DFT results

compound & space group & method & result \\
\hline
uranium digermanide & Cmmm & r2SCAN & size of the spin moment per uranium atom with spin-orbit interaction included 2.01 Bohr magnetons \\
U₄P₃Se & Pmmm & r2SCAN & size of the spin moment per uranium atom with spin-orbit interaction included 2.07 Bohr magnetons \\
Rb₂RuTa₃O₁₂ & R3̄m & r2SCAN & size of the spin moment per ruthenium atom with spin-orbit interaction included 0.50 Bohr magnetons; net spin moment with SOC 0.98 μB per formula unit \\
Fe2UI8 & C2/m & r²SCAN+U+rVV10 & size of the spin moment per iron atom with spin-orbit interaction included 3.54 Bohr magnetons; size of the spin moment per uranium atom with spin-orbit interaction included 2.01 Bohr magnetons \\
Sr2Ir2Zn & Immm & r2SCAN & size of the spin moment per iridium atom with spin-orbit interaction included 0.19 Bohr magnetons; net spin moment with SOC 0.34 μB per formula unit \\
FrCuAm₂S₄ & Cmcm & r²SCAN+rVV10 & size of the spin moment per copper atom with spin-orbit interaction included 0.14 Bohr magnetons; size of the spin moment per americium atom with spin-orbit interaction included 5.72 Bohr magnetons; net spin moment with SOC 11.70 μB per formula unit \\
AmHg₂Cd & Fm3̄m & r2SCAN & size of the spin moment per americium atom with spin-orbit interaction included 6.30 Bohr magnetons \\
double perovskite Sr₂YbSbO₆ & - & r2SCAN & size of the spin moment per ytterbium atom with spin-orbit interaction included 0.86 Bohr magnetons; net spin moment with SOC 0.91 μB per formula unit \\
Fr2TcF6 & P-3m1 & r2SCAN & size of the spin moment per technetium atom with spin-orbit interaction included 1.73 Bohr magnetons \\
NpCu₂Ge₂ & I4/mmm & r2SCAN & size of the spin moment per neptunium atom with spin-orbit interaction included 3.54 Bohr magnetons \\
CsPbFe₂Cl₈ & P1̄ & r²SCAN+U+rVV10 & size of the spin moment per iron atom with spin-orbit interaction included 3.71 Bohr magnetons; net spin moment with SOC 9.00 μB per formula unit \\
Sr₂RhPt₃Ge₄ & P4̄m2 & r2SCAN & size of the spin moment per rhodium atom with spin-orbit interaction included 0.22 Bohr magnetons; net spin moment with SOC 0.35 μB per formula unit \\